Task: estimate the r2SCAN result for trigonal Zn2Ti4N3 (space group No. 164).
Answer: unit cell volume (Z = 1) 104.9 Å³

Task: estimate the PBEsol result for orthorhombic ReNiB2 (space group No. 38).
Answer: unit cell volume 71.83 Å³ and number of formula units Z 2

Q: What does SevenNet-0 (machine-learned potential) give for cubic LaNi4Cu (space group No. 216)?
A: The unit cell volume (24 atoms) is 339.7 Å³.

Task: estimate the r2SCAN+rVV10 result for orthorhombic Ag2PdBr5 (space group No. 63).
Answer: unit cell volume 870.1 Å³ and number of atoms in the cell 32

Task: estimate the MACE-MPA-0 (machine-learned potential) result for W2MoN3 (space group Amm2).
Answer: unit cell volume 118.2 Å³ and number of atoms in the cell 12

Q: What does r2SCANh give for CdHg3S2TeSe (space group Amm2)?
A: The unit cell volume is 461.8 Å³ and the number of formula units Z is 2.

Task: estimate the r2SCAN result for orthorhombic Lu2Se3 (space group No. 62).
Answer: unit cell volume (Z = 4) 466.2 Å³

Q: What does PET-MAD-S 1.6+D3(BJ) (machine-learned potential) give for tetragonal TiSnSi2S8 (space group No. 111)?
A: The unit cell volume is 272.8 Å³ and the number of atoms in the cell is 12.

Task: estimate the PBEsol result for tetragonal Cu5InSb (space group No. 123).
Answer: unit cell volume (7 atoms) 106.2 Å³

Q: What does WC give for cubic AlN (space group No. 216)?
A: The unit cell volume is 84.31 Å³ and the number of formula units Z is 4.

Q: What does PET-OMat-S (machine-learned potential) give for orthorhombic Ni5Sb (space group No. 65)?
A: The unit cell volume (12 atoms) is 145.6 Å³ and the volume per atom is 12.14 Å³.

Q: What does r2SCAN give for triclinic Al3B28 (space group No. 1)?
A: The unit cell volume is 485.5 Å³ and the number of atoms in the cell is 62.

Q: What does LDA give for cubic ZrW2O8 (space group No. 198)?
A: The unit cell volume is 759.0 Å³ and the number of formula units Z is 4.

Q: What does PET-MAD-S 1.6 (machine-learned potential) give for trigonal PbZnSe2 (space group No. 156)?
A: The unit cell volume (Z = 1) is 120.0 Å³.

Q: What does r2SCAN+rVV10 give for monoclinic FeN2F2 (space group No. 12)?
A: The unit cell volume (Z = 2) is 141.4 Å³.

Task: estimate the PET-OMat-S (machine-learned potential) result for trigonal ordered Ga0.5Al0.5As (space group No. 156).
Answer: unit cell volume (12 atoms) 284.1 Å³ and volume per atom 23.68 Å³

Task: estimate the r2SCAN result for trigonal SrZrPd2Sb2 (space group No. 164).
Answer: unit cell volume 142.0 Å³, number of formula units Z 1 and volume per atom 23.66 Å³

Task: estimate the PET-OMat-S (machine-learned potential) result for cubic Be4Se3O (space group No. 215).
Answer: unit cell volume (8 atoms) 114.6 Å³

Q: What does HSE03 give for rhombohedral GeSi7C2 (space group No. 160)?
A: The unit cell volume (hexagonal axes) is 490.1 Å³ and the number of formula units Z is 3.

Q: What does PBEsol give for diamond (C)?
A: The unit cell volume is 44.99 Å³ and the number of atoms in the cell is 8.

Task: estimate the PBE result for orthorhombic CsLaZnTe3 (space group No. 63).
Answer: unit cell volume 972.8 Å³ and number of formula units Z 4

Q: What does r2SCAN give for monoclinic Pr2PtZn (space group No. 11)?
A: The unit cell volume (8 atoms) is 203.2 Å³.

Q: What does r2SCAN give for V2CS2 (space group R-3m)?
A: The unit cell volume (hexagonal axes) is 211.8 Å³ and the number of formula units Z is 3.

Task: estimate the optB88-vdW result for MnP-type PdSi.
Answer: unit cell volume 122.9 Å³, number of atoms in the cell 8 and volume per atom 15.37 Å³

Q: What does r2SCAN give for Sr3GeN3 (space group R-3)?
A: The unit cell volume (hexagonal axes) is 798.5 Å³, the number of atoms in the cell is 42 and the volume per atom is 19.01 Å³.

Q: What does r2SCAN give for tetragonal Ta3VMo2 (space group No. 123)?
A: The unit cell volume is 99.18 Å³ and the number of atoms in the cell is 6.

Q: What does r2SCAN+U give for monoclinic Li2CrVO4 (space group No. 10)?
A: The unit cell volume (8 atoms) is 70.72 Å³.

Task: estimate the r2SCAN+rVV10 result for orthorhombic NaCdAlAs2 (space group No. 36).
Answer: unit cell volume 474.6 Å³ and number of atoms in the cell 20

Q: What does r2SCAN give for rhombohedral Pt9Ag17Hg (space group No. 160)?
A: The unit cell volume (hexagonal axes, 81 atoms) is 1332 Å³ and the volume per atom is 16.44 Å³.

Task: estimate the r2SCAN+rVV10 result for monoclinic Cu2ZnGeTe3Se (space group No. 8).
Answer: unit cell volume 406.1 Å³ and number of atoms in the cell 16

Task: estimate the PET-OMat-S (machine-learned potential) result for hexagonal PdPtSi (space group No. 189).
Answer: unit cell volume 132.8 Å³ and number of formula units Z 3

Task: estimate the PBEsol result for beta-CdTeO3.
Answer: unit cell volume (Z = 16) 1177 Å³